Pb2OF2 in No. 137 / DFT (r2SCAN) / unit-cell volume: 384.8 Å³ / number of formula units Z: 4 / volume per atom: 19.24 Å³
NbTaNa2S6 in No. 146 / SevenNet-0 (machine-learned potential) / unit-cell volume (hexagonal axes): 677.3 Å³ / number of formula units Z: 3
AgCuAl2 in P4mm / EAM (force field) / unit-cell volume: 62.54 Å³ / number of atoms in the cell: 4
Nb2Rb3AsSe11 in No. 9 / vdW-DF2 / unit-cell volume: 2229 Å³ / number of formula units Z: 4